Computed values

Ba2Sr2AsBiO (Imm2) by WC (remark: doubtful: it includes the strain energy of another functional's geometry) => ΔH$_{mix}$ relative to Sr$_{4}$AsBiO (I4mm) and Ba$_{4}$AsBiO (I4mm) 8.789 meV per atom